{"compound": "Sr2Au2AsBi", "space_group": "Amm2", "method": "GGA-PBEsol", "unit-cell volume [Å³]": 320.5, "number of atoms in the cell": 12, "volume per atom [Å³]": 26.71}
{"compound": "InHCl2", "space_group": "P4/mmm", "method": "GGA-PBEsol", "unit-cell volume (4 atoms) [Å³]": 98.09, "volume per atom [Å³]": 24.52}
{"compound": "YTiH6", "space_group": "Fm-3m", "method": "DFT-LDA", "unit-cell volume (32 atoms) [Å³]": 458.1}
{"compound": "NaNiF4", "space_group": "Cmc21", "method": "r²SCAN+U", "unit-cell volume [Å³]": 285.8, "number of atoms in the cell": 24}
{"compound": "chalcopyrite-type ZnSnP2", "method": "GGA-PBE", "unit-cell volume [Å³]": 371.8, "number of atoms in the cell": 16, "volume per atom [Å³]": 23.24}
{"compound": "In2Ga3N5", "space_group": "Cmc21", "method": "r2SCAN meta-GGA", "unit-cell volume [Å³]": 515.6, "number of atoms in the cell": 40}
{"compound": "BaMgMnBi2", "space_group": "P3m1", "method": "r2SCAN meta-GGA", "unit-cell volume (5 atoms) [Å³]": 166.8}
{"compound": "NaAgMoO4", "space_group": "Cmcm", "method": "r2SCAN meta-GGA", "unit-cell volume [Å³]": 415.5, "number of atoms in the cell": 28}
{"compound": "Fe2P-type Pt2Ge", "method": "revPBE", "unit-cell volume [Å³]": 144.6, "number of atoms in the cell": 9}
{"compound": "Ba2Si", "space_group": "Pnma", "method": "HSE06 hybrid DFT", "unit-cell volume (12 atoms) [Å³]": 463.3}
{"compound": "LaFe2Si2", "space_group": "I4/mmm", "method": "GGA-PBEsol", "unit-cell volume [Å³]": 157.3, "number of formula units Z": 2}
{"compound": "Ba4FeOs2O12", "space_group": "R-3m", "method": "r2SCAN meta-GGA", "unit-cell volume (hexagonal axes, 57 atoms) [Å³]": 775.2, "volume per atom [Å³]": 13.60}
{"compound": "MgCd4S3Se2", "space_group": "Cm", "method": "SevenNet-0 (machine-learned potential)", "unit-cell volume [Å³]": 430.5, "number of formula units Z": 2, "volume per atom [Å³]": 21.53}
{"compound": "PdNi2Au2In", "space_group": "P3m1", "method": "DFT-LDA", "unit-cell volume (Z = 1) [Å³]": 87.25}
{"compound": "Li2YbGeO2S2", "space_group": "C2", "method": "r2SCAN meta-GGA", "unit-cell volume [Å³]": 250.4, "number of atoms in the cell": 16}
{"compound": "VFe2Ni9", "space_group": "Immm", "method": "r2SCAN meta-GGA", "remark": "doubtful", "unit-cell volume [Å³]": 260.6, "number of atoms in the cell": 24}